DFT results

## InSnSb in F-43m
hybrid DFT (HSE06) results
volume of the unit cell: 369.3 Å³
number of atoms in the cell: 12

## SbPO4 in P21/m
PBE+D3(BJ) results
volume of the unit cell: 164.5 Å³
number of atoms in the cell: 12
volume per atom: 13.71 Å³

## InAl2NAs2 in I-4m2
PET-OMat-S (machine-learned potential) results
volume of the unit cell (Z = 2): 236.1 Å³

## HfMo2N3 in P63/mmc
DFT (PBE) results
volume of the unit cell (12 atoms): 127.9 Å³

## HfZr4MoSi4 in P4/m
MACE-MPA-0 (machine-learned potential) results
volume of the unit cell: 177.3 Å³
number of atoms in the cell: 10

## Hf3TaFe4 in P4/mmm
DFT (r2SCAN) results
volume of the unit cell: 121.3 Å³
number of atoms in the cell: 8

## YAuSn in P63mc
HISS+SOC results
volume of the unit cell: 138.8 Å³
number of atoms in the cell: 6
volume per atom: 23.14 Å³

## Ga3P2As in P63mc
DFT (r2SCAN) results
volume of the unit cell (12 atoms): 252.7 Å³

## Ca2Ag in I4/mmm
DFT (PBEsol) results
volume of the unit cell: 176.8 Å³
number of atoms in the cell: 6

## CeTl in Cmcm
DFT (r2SCAN) results
volume of the unit cell (Z = 8): 475.4 Å³

## CaHgGe in P4/nmm
DFT (r2SCAN) results
volume of the unit cell (Z = 2): 145.7 Å³
volume per atom: 24.28 Å³

## TiNi3Al6 in Amm2
DFT (r2SCAN) results
volume of the unit cell (Z = 2): 269.8 Å³
volume per atom: 13.49 Å³